At the r2SCAN+rVV10 level, the (001) surface of Al$_2$MgTeSe$_3$ (P1, #1) (terminated by half a plane of Al, with 2 Se beneath, from the bulk band edges) shows a surface electron affinity of 3.45 eV. According to HSE06, the (001) surface of BeH$_4$P$_2$O$_4$ (P4$_1$2$_1$2, #92) (H-terminated, with P beneath, from the bulk band edges) has a surface electron affinity of -0.32 eV.